| crystal | space group | functional | migration energy E<sub>m</sub> of Cu_i along the easiest route [eV] |
|---|---|---|---|
| orthorhombic Ca<sub>9</sub>In<sub>2</sub>O<sub>12</sub> | Cmcm | r2SCAN (on a learned potential's structures, which DFT didn't relax again where its forces were small, with any size correction from that potential's own relaxations) | 1.60 |